Computed values

* LaYPd5Ge2 (P4/mmm): r2SCAN meta-GGA unit cell volume 165.8 Å³, number of formula units Z 1
* SiSn (P-3m1): GFN1-xTB (tight binding) conventional cell volume (8 atoms) 219.5 Å³, volume per atom 27.44 Å³
* MnNiS2 (P-3m1): r2SCAN+rVV10 volume of the conventional unit cell (4 atoms) 60.76 Å³
* GaRhZr4 (P4/mcc): PET-OMat-S (machine-learned potential) cell volume V 243.3 Å³, number of formula units Z 2, volume per atom 20.28 Å³
* CoY (P21/m): r2SCAN meta-GGA unit cell volume 80.42 Å³, number of formula units Z 2
* In2Zr6N (Fm-3m): DFT (PBEsol) volume of the conventional unit cell 707.7 Å³, number of atoms in the cell 36, volume per atom 19.66 Å³
* CoRuCaAs2 (I-4m2): HSE06 hybrid DFT (remark: doubtful: it relaxed to a cell whose proportions differ from the given one's by over 8%) cell volume V (Z = 2) 167.4 Å³
* GaHg2CuSe4 (I-42m): HSEsol conventional cell volume 395.2 Å³, number of atoms in the cell 16
* Cu3TlSe2 (C2/m): r2SCAN meta-GGA unit cell volume 472.1 Å³, number of formula units Z 4
* TaNb3B3C (Cm): N12 volume of the conventional unit cell (Z = 2) 176.0 Å³
* AgHf4N3 (R-3m): r2SCAN meta-GGA volume of the unit cell (hexagonal axes) 331.4 Å³, number of formula units Z 3
* Ga4CdSb4S (R3m): PET-OMAD-S (machine-learned potential) volume of the unit cell (hexagonal axes) 833.5 Å³, number of formula units Z 3
* Ga3AlTe6 (P1): r2SCAN meta-GGA cell volume V 324.2 Å³, number of formula units Z 1
* Sc2Mn3Al (C2): r2SCAN meta-GGA volume of the unit cell (12 atoms) 211.8 Å³
* AlRuZr4C2 (P-6m2): r2SCAN+SOC cell volume V (8 atoms) 131.8 Å³
* RbHgBiBr3Cl3 (P1): MS-PBEl volume of the unit cell (9 atoms) 391.2 Å³, volume per atom 43.47 Å³